DFT results

r²SCAN+U+rVV10 run on V2O5H2 [No. 12] finished: vibrational contribution to the free energy at 50 K = 123 meV atom⁻¹, vibrational contribution to the free energy at 100 K = 122 meV atom⁻¹, vibrational contribution to the free energy at 200 K = 116 meV atom⁻¹, vibrational contribution to the free energy at 298 K = 105 meV atom⁻¹, vibrational contribution to the free energy at 600 K = 42 meV atom⁻¹, vibrational contribution to the free energy at 1000 K = -90 meV atom⁻¹